Computed values

Formula, Space group, Theory, Result
Na3ScI6, Fm-3m, SevenNet-0 (machine-learned potential), volume of the conventional unit cell (Z = 4) 1672 Å³
TiFe3Al2, P4/mmm, MS2, cell volume V (6 atoms) 73.06 Å³
WGeO4, P213, r2SCAN+rVV10, unit cell volume 359.6 Å³; number of formula units Z 4
UPt6Al, Cmmm, r²SCAN, unit cell volume (16 atoms) 261.4 Å³
K2UO4, I4/mmm, HSE, conventional cell volume (14 atoms) 248.6 Å³
RuCo3NiSi10, Cm, r²SCAN, conventional cell volume (30 atoms) 391.1 Å³
Ge2ZrTiO6, Pm, MS1, cell volume V 135.4 Å³; number of formula units Z 1
AgMgSnSe4, Imma, r2SCAN+rVV10, cell volume V (28 atoms) 667.0 Å³; volume per atom 23.82 Å³
BaSrPdSi, R3m, PET-OMat-S (machine-learned potential), cell volume V (hexagonal axes) 430.6 Å³; number of atoms in the cell 12
TlP5, Pmc21, r²SCAN, unit cell volume (Z = 4) 570.5 Å³
Sr2ZrO3F2, P4/nmm, GGA-PBEsol, unit cell volume (Z = 2) 245.4 Å³
Sc2InO, R-3m, GAM, conventional cell volume (hexagonal axes) 209.3 Å³; number of formula units Z 3
Al4SbAs2P, P-42m, GGA-PBE, unit-cell volume 195.0 Å³; number of atoms in the cell 8
NaFe4Nb3O12, P1, r2SCAN+U, unit cell volume (20 atoms) 255.2 Å³
KYCo2O5, P2/c, r2SCAN+U, unit cell volume (Z = 2) 249.3 Å³
Ba2SrBeO4, P21/c, r2SCAN+rVV10, volume of the unit cell 523.2 Å³; number of formula units Z 4
NiAs-type NiBi, -, GGA-PBEsol, unit cell volume 75.44 Å³; number of atoms in the cell 4
LuAlLa6O2, Pmma, r2SCAN+D3(BJ), volume of the conventional unit cell 523.6 Å³; number of atoms in the cell 20
Ca5Sb3H, I4/mcm, HSE, volume of the conventional unit cell 997.2 Å³; number of atoms in the cell 36; volume per atom 27.70 Å³
LuCoSi, P4/nmm, HSE, unit cell volume (6 atoms) 98.52 Å³
LiNi, R-3m, PET-OMat-S (machine-learned potential), unit cell volume (hexagonal axes) 228.3 Å³; number of formula units Z 9
RaZnPH, P3m1, r²SCAN, cell volume V 83.24 Å³; number of atoms in the cell 4
HfZrO4, Pc, GGA-PBE, volume of the unit cell 142.2 Å³; number of atoms in the cell 12
TaW8, I4/mmm, SevenNet-0 (machine-learned potential), volume of the unit cell 295.1 Å³; number of atoms in the cell 18